Simulation summary

Formula  Space group  Theory  Result
orthorhombic NbV$_2$Si$_6$  C222  r2SCAN  field gradient Vzz (Nb) -3.57 ×10²¹ V/m²; field gradient's asymmetry (Nb) 0.21; quadrupole coupling size (Nb) 27.7 MHz; highest NQR line (Nb) 4.59 MHz; field gradient Vzz (V) -2.17 ×10²¹ V/m²; field gradient's asymmetry (V) 0.88
V4NiRh4  I4/mmm  r2SCAN  field gradient Vzz (V) -0.60 ×10²¹ V/m²; field gradient's asymmetry (V) 0.76; quadrupole coupling size (V) 0.755 MHz; highest NQR line (V) 0.152 MHz; field gradient Vzz (Ni) -0.43 ×10²¹ V/m²; field gradient's asymmetry (Ni) 0.10
trigonal Ce$_2$H$_2$I$_3$Cl  P3m1  r2SCAN+rVV10  field gradient Vzz (Cl) -0.57 ×10²¹ V/m²; field gradient's asymmetry (Cl) 0.08; quadrupole coupling size (Cl) 1.14 MHz; highest NQR line (Cl) 0.569 MHz
hexagonal Ti$_5$FeSb$_3$  P6$_3$/mcm  r2SCAN  field gradient Vzz (Fe) -3.68 ×10²¹ V/m²; field gradient's asymmetry (Fe) 0.00; field gradient Vzz (Sb) -7.51 ×10²¹ V/m²; field gradient's asymmetry (Sb) 0.44; quadrupole coupling size (Sb) 98.6 MHz; highest NQR line (Sb) 28.6 MHz
Bi2NiO6  Pnnm  r2SCAN+U  field gradient Vzz (Bi) 15.1 ×10²¹ V/m²; field gradient's asymmetry (Bi) 0.29; quadrupole coupling size (Bi) 154 MHz; highest NQR line (Bi) 25.4 MHz; field gradient Vzz (Ni) -2.04 ×10²¹ V/m²; field gradient's asymmetry (Ni) 0.51
HT-TbTiGe  -  r2SCAN  field gradient Vzz (Ti) 0.13 ×10²¹ V/m²; field gradient's asymmetry (Ti) 0.44; quadrupole coupling size (Ti) 0.753 MHz; highest NQR line (Ti) 0.158 MHz; field gradient Vzz (Ge) 0.38 ×10²¹ V/m²; field gradient's asymmetry (Ge) 0.00
ilmenite-type lithium metaarsenate  -  r2SCAN  field gradient Vzz (Li) 0.069 ×10²¹ V/m²; field gradient's asymmetry (Li) 0.00; quadrupole coupling size (Li) 0.066 MHz; highest NQR line (Li) 0.033 MHz; field gradient Vzz (As) 1.52 ×10²¹ V/m²; field gradient's asymmetry (As) 0.00
triclinic Cu$_3$SeI  P1  r2SCAN+rVV10  field gradient Vzz (Se) 4.88 ×10²¹ V/m²; field gradient's asymmetry (Se) 0.63; field gradient Vzz (I) -32.4 ×10²¹ V/m²; field gradient's asymmetry (I) 0.73; quadrupole coupling size (I) 538 MHz; highest NQR line (I) 149 MHz
orthorhombic LaCoGa$_4$  Pmma  r2SCAN  field gradient Vzz (La) 5.46 ×10²¹ V/m²; field gradient's asymmetry (La) 0.71; quadrupole coupling size (La) 27.2 MHz; highest NQR line (La) 5.51 MHz; field gradient Vzz (Co) -1.60 ×10²¹ V/m²; field gradient's asymmetry (Co) 0.12
orthorhombic trimanganese silicide (Mn$_3$Si)  Pmm2  r2SCAN  field gradient Vzz (Si) 3.24 ×10²¹ V/m²; field gradient's asymmetry (Si) 0.12
monoclinic V$_2$OF$_8$  P2/c  r2SCAN+rVV10  field gradient Vzz (O) 2.24 ×10²¹ V/m²; field gradient's asymmetry (O) 0.49; quadrupole coupling size (O) 1.39 MHz; highest NQR line (O) 0.399 MHz
tetragonal Na$_5$Y$_4$Si$_4$O$_{16}$F  I-4  r2SCAN  field gradient Vzz (Y) -6.08 ×10²¹ V/m²; field gradient's asymmetry (Y) 0.41; field gradient Vzz (Si) 1.22 ×10²¹ V/m²; field gradient's asymmetry (Si) 0.27; field gradient Vzz (F) -4.22 ×10²¹ V/m²; field gradient's asymmetry (F) 0.00
monoclinic (C$_6$H$_8$N$_4$)I$_2$  C2/m  r2SCAN+rVV10  field gradient Vzz (N) 7.12 ×10²¹ V/m²; field gradient's asymmetry (N) 0.83; quadrupole coupling size (N) 3.52 MHz; highest NQR line (N) 3.37 MHz; field gradient Vzz (I) 4.10 ×10²¹ V/m²; field gradient's asymmetry (I) 0.28
Y7AsS5  Cmcm  r2SCAN  field gradient Vzz (As) 9.83 ×10²¹ V/m²; field gradient's asymmetry (As) 0.81; quadrupole coupling size (As) 74.0 MHz; highest NQR line (As) 40.8 MHz
Zr2FeCo3  P63/mmc  r2SCAN  field gradient Vzz (Zr) 2.31 ×10²¹ V/m²; field gradient's asymmetry (Zr) 0.06; quadrupole coupling size (Zr) 9.82 MHz; highest NQR line (Zr) 2.94 MHz; field gradient Vzz (Fe) -3.54 ×10²¹ V/m²; field gradient's asymmetry (Fe) 0.24
hexagonal PdCd$_2$Ga  P6$_3$/mmc  r2SCAN  field gradient Vzz (Ga) 12.5 ×10²¹ V/m²; field gradient's asymmetry (Ga) 0.00; quadrupole coupling size (Ga) 51.8 MHz; highest NQR line (Ga) 25.9 MHz